We ran HSE06+D3 on C5FeO5 (C2/c) (pressure: 1.5 GPa) and found that its longest C–X distance (X = first-shell neighbor) is 1.146 Å and its relative volume change is -10.79 %.

When CS2 (Pbcn) (pressure: 1.5 GPa) is calculated with HSE06+D3, the longest C–X distance (X = first-shell neighbor) is 1.539 Å and the relative volume change is -20.41 %.